First-principles data

crystal	space group	functional	result
Mo-Nb-Al compound MoNbAl2	P4/mmm	PET-OMAD-S (machine-learned potential)	volume of the conventional unit cell (Z = 1) 62.69 Å³
zinc silicide (ZnSi64)	P-43m	r2SCAN	volume of the conventional unit cell 1301 Å³; number of atoms in the cell 65
magnesium zinc oxide (Mg2ZnO3)	Immm	r2SCAN+rVV10	volume of the conventional unit cell (12 atoms) 112.1 Å³
SrLa2	P-3m1	r2SCAN+D4	volume of the conventional unit cell (3 atoms) 127.8 Å³